Crystal; Space group; Case; Method; Remark; Result
cubic OsHoBa2O6; Fm-3m, #225; -; r²SCAN; 4f levels left out; calculated E_gap 0.71 eV
orthorhombic NbZrBa2O6; Pmma, #51; 2 + 2 superlattice; MACE-MPA-0 (machine-learned potential); -; "G_VRH 78.74 GPa; aggregate Young's modulus Y (VRH) 201.6 GPa; Poisson's ratio (Hill) 0.281; longitudinal wave velocity of the polycrystalline aggregate 6.451 km s⁻¹; aggregate shear-wave velocity V_S 3.564 km s⁻¹; θ_D^el 480.9 K"
YGe/Si(111) interface; -; -; r²SCAN; -; specific interfacial energy 0.660 J m-2
orthorhombic Bi2AlNaK2; Ibam, #72; -; r²SCAN shifted to the HSE06 gap+SOC; -; "calculated excess of the optical onset over the energy gap 0.25 eV; energy at which direct absorption first reaches 10 per micrometre 1.58 eV; optical absorption coefficient for vertical transitions at a wavelength of 589 nm 26 per μm; ideal solar conversion efficiency of a 0.5 micron thick PV cell without phonon-assisted absorption 16.4 %"
PbSe; Cmcm; -; r²SCAN+SOC; The undoped crystal's own electrons and holes change the coefficient by 10 μV/K or more up to 10¹⁹ per cm³ at 900 K, and the second set's often at heavier doping and lower temperature too. Those values hang on the gap, and on giving electrons and holes the same relaxation time. r2SCAN usually makes a gap too narrow. HSE06 gives these bands a gap of 0.88 eV; "n_i(600 K) 5.5e+16 cm⁻³; n_i(900 K) 1.4e+18 cm⁻³"
rhombohedral LaCl2Br; R-3m, #166; -; HSE06+BSE; doubtful; "binding energy E_b of the lowest-energy direct exciton 0.972 eV; E_opt (first bright exciton) 3.731 eV; refractive index at 589 nm including excitonic effects 2.037"
tetragonal Ta5Te2; I4/mmm, #139; two-dimensional crystal, 2 layers; rMS-RPBEl; -; work function 3.70 eV
trigonal NpLi2Br6; P-31m, #162; -; r²SCAN+rVV10; -; "m_h (∥ ab) 5.4 m0; hole effective mass along [001] 1.1 m0"